Simulation summary

| Compound | Symmetry | Method | Remark | Result |
|---|---|---|---|---|
| cubic perovskite SrSnO₃ | - | PBEsol | - | unit cell volume 67.15 Å³; number of atoms in the cell 5 |
| ScGaO₃ | #161 | r²SCAN | - | unit cell volume (hexagonal axes, Z = 6) 318.1 Å³ |
| Sn6BiAs | R3m | PET-OMat-S (machine-learned potential) | - | unit cell volume (hexagonal axes) 706.4 Å³; number of formula units Z 3 |
| LiAg₃ | #139 | PET-MAD-S 1.6 (machine-learned potential) | - | unit cell volume (Z = 2) 133.0 Å³ |
| NaCl-type GdSb | - | MACE-MPA-0 (machine-learned potential) | - | unit cell volume 246.7 Å³; number of formula units Z 4 |
| La4SiSbSe2 | Imma | SevenNet-0 (machine-learned potential) | - | unit cell volume (Z = 4) 979.1 Å³ |
| TiHf2SiO8 | Pm | SevenNet-0+D3(BJ) (machine-learned potential) | - | unit cell volume 129.8 Å³; number of atoms in the cell 12; volume per atom 10.82 Å³ |
| W₂Pt₂AlCu | #11 | PET-OMAD-S (machine-learned potential) | - | unit cell volume 173.9 Å³; number of atoms in the cell 12 |
| Hf3C2O | C2/m | r²SCAN | - | unit cell volume 295.4 Å³; number of formula units Z 4 |
| Tl₃Ce₂NpS₆ | #12 | r²SCAN+rVV10 | - | unit cell volume (24 atoms) 667.0 Å³ |
| ZrTi₃Mn₈ | #156 | PBEsol | - | unit cell volume 150.8 Å³; number of formula units Z 1 |
| NiIr₃Co₄ | #21 | r²SCAN | - | unit cell volume (Z = 2) 196.7 Å³ |
| Cs₃NaHBr₅ | #176 | r²SCAN+rVV10 | - | unit cell volume 660.4 Å³; number of formula units Z 2 |
| B1 GeC | - | GFN1-xTB (tight binding) | - | unit cell volume 84.87 Å³; number of formula units Z 4 |
| LaIrGa₅ | #123 | r²SCAN | - | unit cell volume 136.5 Å³; number of atoms in the cell 7 |
| Mg₂SiGePAs₃ | #1 | r²SCAN | - | unit cell volume 186.4 Å³; number of formula units Z 1 |
| Au₃Zn | #71 | optB86b-vdW | - | unit cell volume 133.9 Å³; number of atoms in the cell 8 |
| Al2PSb | R-3m | LDA | - | unit cell volume (hexagonal axes) 228.8 Å³; number of atoms in the cell 12 |
| Zr₃Ni₂CuSn₃ | #156 | r²SCAN | - | unit cell volume 173.9 Å³; number of formula units Z 1 |
| CaGdSeS | #99 | HSE06 | not the ground state | unit cell volume 189.2 Å³; number of atoms in the cell 8 |
| Al2AsSb | P3m1 | HSE06 | - | unit cell volume 104.0 Å³; number of atoms in the cell 4 |
| MgZn₃Ge₂O₈ | #166 | WC | - | unit cell volume (hexagonal axes) 436.9 Å³; number of formula units Z 3 |
| RbBaBi | P63/mmc | PBEsol | - | unit cell volume 243.7 Å³; number of formula units Z 2 |
| HfTiSiGe | Pm | r²SCAN | - | unit cell volume (8 atoms) 131.4 Å³ |